Calculated properties

Compound; Space group; Functional; Isochoric molar heat capacity at 50 K [J/(mol K)]; Isochoric molar heat capacity at 100 K [J/(mol K)]; Isochoric molar heat capacity at 200 K [J/(mol K)]; Isochoric molar heat capacity at 298 K [J/(mol K)]; Isochoric molar heat capacity at 600 K [J/(mol K)]; Isochoric molar heat capacity at 1000 K [J/(mol K)]; experimental value
BeSnN2; I-42d; r2SCAN; 7.2; 19.2; 44.8; 64.8; 88.4; 95.6; -
triclinic CrTa₂F₁₂; P1̄; r2SCAN+U+rVV10; 82; 168; 260; 304; 352; 366; -
monoclinic ScInS₃; P2₁/m; r2SCAN+rVV10; 31.5; 66.0; 101.5; 113.0; 121.5; 123.5; -
monoclinic Cu₂In₂SiS₆; Cc; r2SCAN; 81; 152; 219; 245; 266; 272; -
monoclinic MnP₄O₁₁; P2₁/c; r2SCAN+U; 46; 106; 192; 250; 336; 371; -
monoclinic PdP₂O₇; P2₁/c; r2SCAN; 18; 55; 115; 155; 213; 234; -
monoclinic LaAlTe₂; Pm; r2SCAN+rVV10; 42.4; 74.0; 91.6; 95.6; 98.8; 99.6; -
tetragonal NiScON; P4/mmm; r2SCAN; 7.2; 29.6; 62.8; 78.8; 93.6; 97.6; -
trigonal ZnGaAlF₆; P312; r2SCAN; 49.5; 95.4; 157.5; 186.3; 213.3; 220.5; -
SrAuO2; C2/m; r2SCAN; 25.6; 47.2; 72.4; 84.4; 95.2; 98.0; -
monoclinic Ca₃RuO₆; P2₁/c; r2SCAN; 28; 83; 162; 200; 235; 244; -
TmPS; Pnma; r2SCAN; 16.2; 38.1; 60.3; 67.5; 72.9; 74.1; -
gypsum (CaSO₄·2H₂O); -; r2SCAN+rVV10; 30; 76; 134; 170; 226; 253; heat capacity = 186 J/(mol K) for CaSO4(H2O)2 (gypsum, 289 to 319 K, mean over range)
cubic PtSnSe; P2₁3; r2SCAN; 23.7; 51.3; 67.5; 71.4; 74.1; 74.4; -
monoclinic SnC₂O₄ (stannous oxalate); C2/c; r2SCAN+rVV10; 28.0; 56.7; 88.9; 107.8; 141.4; 158.9; -
monoclinic BaSrCa₂Se₄; P2/m; r2SCAN+rVV10; 77.6; 148.8; 184.8; 192.8; 197.6; 199.2; -
orthorhombic TlCdCl₃ (thallium cadmium chloride); Pnma; r2SCAN+rVV10; 59.0; 95.0; 115.5; 120.5; 123.5; 124.5; -
spinel CuCr₂Te₄; -; r2SCAN+rVV10; 63.0; 121.8; 157.5; 166.6; 172.2; 173.6; -
orthorhombic Ba₂MgBi₂; Cmc2₁; r2SCAN+rVV10; 73.5; 104.0; 118.5; 122.0; 124.0; 124.5; -
tetragonal Ag₂InBS₄; I4̄; r2SCAN; 61.6; 103.2; 152.0; 172.8; 192.0; 196.8; -
Cs5Br4Cl; Immm; r2SCAN+rVV10; 184; 230; 244; 247; 249; 249; -
monoclinic LaDy₃S₆; P2₁/m; r2SCAN; 67; 147; 213; 232; 245; 248; -
orthorhombic LaSi₃N₅; P2₁2₁2₁; r2SCAN; 15.3; 44.1; 96.3; 135.0; 190.8; 210.6; -
eta-MgZn₂; P6₃/mmc; r2SCAN; 21.9; 49.5; 66.6; 71.1; 73.8; 74.4; heat capacity = 75 J/(mol K) (290 to 373 K)
tetragonal Rb₂(N₃)I; P4/mbm; r2SCAN+rVV10; 66.6; 97.2; 114.0; 121.8; 134.4; 141.6; -
FeHfSbO6; P42nm; r2SCAN+U; 20.7; 63.0; 130.5; 168.3; 207.0; 217.8; -
BiSnBS4; P21; r2SCAN+rVV10; 55.3; 95.9; 133.0; 149.1; 165.9; 171.5; -
monoclinic Ba₂YF₇; P2₁/c; r2SCAN; 56; 129; 200; 225; 243; 247; -
orthorhombic BaF₃; Pmmn; r2SCAN; 29.6; 60.8; 85.2; 92.4; 97.6; 99.2; -
orthorhombic HfO₂ (hafnium dioxide); Pmn2₁; r2SCAN; 8.4; 22.8; 44.1; 56.4; 69.0; 72.6; HfO2 (phase not stated): heat capacity = 60.25 J/(mol K) (298.15 K)
monoclinic Sc₂RuSi₂; C2/m; r2SCAN; 16.5; 55.5; 96.5; 110.5; 121.0; 123.5; -
orthorhombic TiGeO₄; Cmmm; r2SCAN; 7.2; 31.8; 78.6; 106.2; 136.2; 144.6; -